First-principles data

Ti-Mo-Pt-Al compound TiMoPtAl (Pmmm, #47); DFT (PBEsol); volume of the unit cell 58.91 Å³; number of formula units Z 1
CdSb2O4 (P21/m, #11); r2SCAN+D4; volume of the unit cell 225.8 Å³; number of formula units Z 2; volume per atom 16.13 Å³
HfWSe5 (hafnium tungsten selenide) (I4mm, #107); PET-MAD-S 1.6 (machine-learned potential); volume of the unit cell 553.9 Å³; number of formula units Z 2
La2GeI2 (P-3m1, #164); r2SCAN+rVV10; volume of the unit cell 188.4 Å³; number of atoms in the cell 5
rock-salt PbS; DFT (r2SCAN); volume of the unit cell 211.9 Å³; number of atoms in the cell 8
Ti6CuTe2 (titanium copper telluride) (P-62m, #189); DFT (r2SCAN); volume of the unit cell 158.5 Å³; number of atoms in the cell 9; volume per atom 17.61 Å³
Zr2Ni2Ag (P4/mbm); PET-OMat-S (machine-learned potential); volume of the unit cell 167.3 Å³; number of atoms in the cell 10
WMoN2 (tungsten molybdenum nitride) (C2/c, #15); DFT (PBE) (remark: doubtful: the cells may differ in a second way, such as a distortion that only some of them made, so their differences needn't come from the stated change); volume of the unit cell 324.2 Å³; number of formula units Z 8